[DFT-r2SCAN] ordered YIn0.5Ga1.5 in Fmmm: lightness in the CIE L*a*b* color space = 75, CIELAB a* = -1, colour coordinate b* = 3, CIELAB chroma C* = 3